Cu$_{2}$Mn$_{3}$Ti(PO$_{4}$)$_{6}$ [P1] by r²SCAN+U => volume per atom 11.9 Å³ per atom
Ni2Si [P-62m] by SevenNet-0 (machine-learned potential) (remark: doubtful: it relaxed to a cell whose proportions differ from the given one's by over 8%) => softest optical mode frequency at q = 0 (negative if unstable) 111.0 cm⁻¹
LaCrIrO$_{6}$ [P$\bar{3}$1c] by r²SCAN+U => average phonon frequency of the La atoms 107 cm⁻¹, average phonon frequency of the Cr atoms 302 cm⁻¹, average phonon frequency of the Ir atoms 196 cm⁻¹, average phonon frequency of the O atoms 430 cm⁻¹
CaBr$_{4}$ [C2/m], (10$\bar{1}$) face by r²SCAN => surface energy γ 0.11 J m⁻²
BiCr$_{3}$(BO$_{3}$)$_{4}$ [R32] by r²SCAN+U and HSE06 => ν of the strongest IR band 1205 cm⁻¹, intensity of the strongest infrared line 7170 km/mol, combined IR intensity of all vibrational modes 21567 km/mol, wavenumber of the highest-lying longitudinal polar phonon 1432 cm⁻¹
Cu$_{2}$ScO$_{4}$ [I4$_{1}$/a], (211) face, terminated by O over ScO and, on the other side, terminated by O over Cu by r²SCAN => mean surface energy γ 1.35 J m⁻², mean direction-averaged surface stress (tensile positive) 2.7 N/m
La$_{3}$MnAl$_{3}$Sn$_{2}$ [P$\bar{6}$2m] by r²SCAN => largest sphere-integrated spin magnetisation 3.75 μ_B
RhPt$_{2}$Zn$_{4}$ [I4/mmm] by r²SCAN => electric field gradient (EFG) V$_{zz}$ at rhodium nuclei 4.63 ×10²¹ V/m², EFG asymmetry parameter η at the Rh site 0.00, electric field gradient (EFG) V$_{zz}$ at zinc nuclei 8.12 ×10²¹ V/m², EFG asymmetry parameter η at the Zn site 0.27, size of the Zn NMR quadrupolar coupling C$_{Q}$ 24.0 MHz, highest-frequency Zn NQR line 7.09 MHz
CePu$_{2}$I$_{6}$ [C2/m] by r²SCAN+rVV10 => local magnetic moment on Ce 1.43 μ_B, local magnetic moment on Pu 5.45 μ_B
Mg(0001) (P6$_{3}$/mmc) on a LiBr(100) (Fm$\bar{3}$m) substrate by r²SCAN+rVV10 => shortest distance across the interface 3.46 Å, interface dipole potential step ΔV 0.143 eV
CaCrC [P6$_{3}$/mmc], double counting: fixed, bands: pbesol, kelvin: 600 by PBEsol+DMFT at 600 K with a fixed double counting, paramagnetic => DMFT gap in the paramagnetic phase 0.0 eV, largest dynamically screened local magnetic moment along a single axis in the paramagnetic phase (DMFT) 1.54 μ_B, largest DMFT instantaneous local moment m$_{inst}$ along the spin quantisation axis 2.33 μ_B
PbGd$_{2}$I$_{2}$ [P$\bar{3}$m1] by r²SCAN+rVV10 shifted to the HSE06 gap => computed absorption threshold measured from the band-gap energy 0.50 eV, direct absorption onset at α = 10 μm⁻¹ 0.87 eV, direct absorption coefficient at 589 nm 21 per μm, maximum theoretical PV efficiency for a 0.5-micrometer-thick absorber (direct absorption only) 3.5 %
GaMoO$_{4}$F [P4/nmm] by r²SCAN => volume per atom 13.0 Å³ per atom
FrAsH [C2/m], (010) face, 8.6 Å thin film by HSEsol => computed band gap 0.23 eV
indium monotelluride [C2/m], neutral vacant indium site (site 1 of 3), In-rich case, periodic cell with 36 atoms by r²SCAN+D3(BJ) => formation energy 2.69 eV
Na$_{3}$BP$_{2}$ [P2$_{1}$/c] by r²SCAN => Pugh ratio (K/G) 2.52, v$_{l}$ 4.82 km/s, transverse sound velocity 2.46 km/s, mean acoustic wave velocity 2.75 km/s, Debye temperature 289 K, minimum phonon thermal conductivity 0.67 W m⁻¹ K⁻¹